DFT results

Task: estimate the WC result for Co3Ag (Pmmn).
Answer: net spin moment 1.32 μB/atom

Q: What does DFT-PBEsol give for CoCu3 (Cmcm) (spins up-down-up-down)?
A: The net spin moment is 0.00 μB/atom.

Task: estimate the DFT-r2SCAN result for Na3LiPu2O6 (C2/m).
Answer: net spin moment 0.00 μB/atom

Task: estimate the DFT-HSE06 result for P$_2$Te$_2$O$_9$ (Cc, monoclinic).
Answer: net spin moment 0.00 μB/atom

Q: What does optB86b-vdW give for orthorhombic dicobalt silicide?
A: The net spin moment is 0.15 μB/atom.

Task: estimate the DFT-r2SCAN result for GaAl(BO$_3$)$_2$ (R$\bar{3}$, rhombohedral).
Answer: net spin moment 0.00 μB/atom

Q: What does SOGGA11 give for CaFe2Si2 (I4/mmm) (-3% uniaxial strain along [001])?
A: The net spin moment is 0.00 μB/atom.

Q: What does DFT-r2SCAN give for rock-salt ThC (Fm-3m)?
A: The net spin moment is 0.00 μB/atom.

Task: estimate the DFT-r2SCAN result for Zr3VCN3 (P4/mmm) (on the lattice of Zr3HfCN3).
Answer: net spin moment 0.26 μB/atom

Q: What does TM give for MnGa (Cmcm) (+2.4% shear strain between [100] and [010])?
A: The net spin moment is 1.53 μB/atom.

Q: What does DFT-r2SCAN give for Sc$_{10}$Ge$_3$Si$_3$ (P$\bar{6}$2m, hexagonal)?
A: The net spin moment is 0.00 μB/atom.

Task: estimate the r²SCAN+U result for CrTa$_2$O$_5$N (P2$_1$, monoclinic).
Answer: net spin moment 0.00 μB/atom